Formula  Symmetry  Case  Theory  Remark  m_e* [m0]
CaFeLaO6V  No. 7  -  r2SCAN+U  -  3.10
Br3Cl3KNa2Y  No. 1  -  HSE06  doubtful  0.41
F9GaSc2  No. 164  -2.4% [0001] uniaxial strain  BEEF-vdW  doubtful  4.57
Gd6CrSi2S14  P1  -  r²SCAN  -  5.40
FeLi4O6Ta  No. 5  -  r2SCAN+U  -  23.00
AcBr6Sb  No. 12  -  r2SCAN+rVV10  -  0.44
GaLiSe4Zn2  No. 121  -  v2-sregTM  -  0.17
Br6CaInNa  No. 163  -  r2SCAN+rVV10  -  0.72
CuLi2S4Ta  No. 31  -  r²SCAN  -  1.80
ZrS2 (zirconium disulfide)  No. 12  -  r²SCAN  -  0.79
C24H32N2O4  No. 2  -  r2SCAN+rVV10  -  3.90
BGaN2  No. 39  -  LDA  -  0.67